Computed values

We ran HSE06+D3 on Na2PtSe2 (Cmc21) and found that its magnetic moment per formula unit is 0.00 μB.

When BiRuF7 (P1) is calculated with r²SCAN+rVV10, the magnetic moment per formula unit is 0.00 μB.

When RbErTe2 (R-3m) is calculated with DFT (LDA) (remark: other calculations of this phase find no net moment), the magnetic moment per formula unit is 2.81 μB.

When TlSr2VO6 (P21/c) is calculated with DFT-r2SCAN, the magnetic moment per formula unit is 0.00 μB.

When L21 ScNi2Al is calculated with DFT-r2SCAN, the magnetic moment per formula unit is 0.00 μB.

When FeRh2In (R-3m) is calculated with DFT (LDA) (remark: not the ground state), the magnetic moment per formula unit is 0.00 μB.

When LaVO2S (P4/mmm) is calculated with DFT-PBE (remark: not the ground state), the magnetic moment per formula unit is 1.47 μB.

When Cu5Al3 (Cmmm) is calculated with DFT-r2SCAN, the magnetic moment per formula unit is 0.00 μB.

When PtPdVSi (Pmc21) is calculated with DFT-PBEsol (remark: another spin order may be lower), the magnetic moment per formula unit is 1.22 μB.

We ran DFT-r2SCAN on Lu14Si14O47 (C2/m) and found that its magnetic moment per formula unit is 0.00 μB.

When CuFeO(SO4) (C2/c) is calculated with r²SCAN+U, the magnetic moment per formula unit is 0.00 μB.

When langbeinite-type Rb2Ca2Be3F12 is calculated with DFT-r2SCAN, the magnetic moment per formula unit is 0.00 μB.

When Cs5BiO5 (Cm) is calculated with DFT-r2SCAN, the magnetic moment per formula unit is 0.00 μB.

When Mn2FeCo (Immm) is calculated with DFT-PBEsol (remark: doubtful; another spin order may be lower), the magnetic moment per formula unit is 6.42 μB.

When Ta2Fe3Ga (P63/mmc) is calculated with DFT-r2SCAN, the magnetic moment per formula unit is 0.00 μB.

When LaPrF6 (P321) is calculated with r²SCAN+rVV10 (remark: 4f moments left out), the magnetic moment per formula unit is 0.00 μB.